Simulation summary

With HSE06, we obtain for Be1 Br4 Ga1 Tl1 in P2₁/m, monoclinic a calculated minimum direct band gap of 3.80 eV, a calculated band gap including spin-orbit coupling of 3.53 eV and a calculated direct gap Eg,dir with spin-orbit coupling included of 3.65 eV.
With r²SCAN+U, we obtain for Ni1 O12 P3 Ti1 Zn1 in R3c, rhombohedral a crystallographic density Dx of 3.55 g/cm3.
Calculations on Cd3 Se2 Te3 Zn2 in Imm2, orthorhombic (+2% biaxial strain parallel to (010), zero out-of-plane strain) with Stillinger-Weber (force field) yield a minimum optical phonon frequency ω_min at the Γ point (imaginary modes negative) of 44.54 1/cm.
With r²SCAN + spin-orbit coupling, we obtain for Au1 Ca1 F5 in P1̄, triclinic a magnitude of the valence-band spin splitting of 0.00 meV, a linear-in-k valence-band spin-splitting parameter of 0.00 eV Å, a conduction-band spin splitting of 0.00 meV and a spin-splitting coefficient α for conduction electrons of 0.00 eV Å.
Calculations on C₁₂H₁₁IN₂O in P1̄, triclinic with r²SCAN+rVV10 yield a minimum C–H interatomic distance of 1.08 Å, a minimum C–O interatomic distance of 1.23 Å, a minimum C–N interatomic distance of 1.32 Å, a shortest C–C bond length of 1.37 Å and a minimum C–I interatomic distance of 2.10 Å.
Calculations on a Sn-on-Al substitution (site 2 of 6) in Al6 As3 P1 Sb2 in Pm, monoclinic (dopant: Sn, 16.7%) with PBEsol (remark: doubtful: this method may have relaxed the cell to another structure than the given one) yield a calculated largest Eg near the Fermi energy of 0.462 eV.
Calculations on Ga vacancy in InGaZnO4 in P2/m (an ordered alloy) with HSE06 (remark: v_Ga can rearrange into a lower defect) yield a metastable (-/2-) CTL above the VBM of 1.47 eV, a metastable (-/2-) CTL below the CBM of 1.51 eV, a metastable (2-/3-) CTL above the VBM of 1.61 eV and a metastable (2-/3-) CTL below the CBM of 1.37 eV.
Calculations on Sn3 Sr1 Te4 in P4/mmm, tetragonal with r²SCAN + spin-orbit coupling (remark: The undoped crystal's own electrons and holes change the coefficient by 10 μV/K or more up to 10¹⁸ per cm³ at 600 K and up to 10¹⁹ at 900 K, and the second set's often at heavier doping and lower temperature too. Those values hang on the gap, and on giving electrons and holes the same relaxation time. r2SCAN usually makes a gap too narrow. HSE06 gives these bands a gap of 0.29 eV) yield a thermoelectric power of the undoped crystal parallel to the a axis at 300 K of 117 μV K⁻¹, a thermoelectric power of the undoped crystal parallel to the a axis at 600 K of 153 μV K⁻¹, a thermoelectric power of the undoped crystal parallel to the a axis at 900 K of 119 μV K⁻¹, an intrinsic c-axis thermopower at 300 K of 32 μV K⁻¹, an intrinsic c-axis thermopower at 600 K of -91 μV K⁻¹ and an intrinsic c-axis thermopower at 900 K of -155 μV K⁻¹.
With PBEsol, we obtain for Ag1 Al6 Ba2 Cu1 in R3̄m, rhombohedral a bulk modulus of 56 GPa.
Calculations on Ca1 Se6 Sn5 in C2/m, monoclinic with r²SCAN+rVV10 yield an electron occupation of the 5s subshell per tin atom of 1.9, a Sn 5s-band center vs. VBM (occupied states) of -6.26 eV, an electron occupation of the 5p subshell per tin atom of 1.7, an electron occupation of the 4p subshell per selenium atom of 4.7 and a Se 4p-band center vs. VBM (occupied states) of -3.36 eV.
Calculations on H in an interstitial position in La1 O6 Pd1 Sb1 in P312, trigonal (host decomposition products as atomic reservoirs) with r²SCAN with HSE06 band edges yield a formation energy (EF = Eg/2) of 0.36 eV.
Calculations on Cu2 In1 Ir1 O6 in C2/c, monoclinic with r2SCAN yield a volume dependence of the magnetic moment, ∂ln m/∂ln V of 2.22 and a modulus of hydrostatic compression of 145 GPa.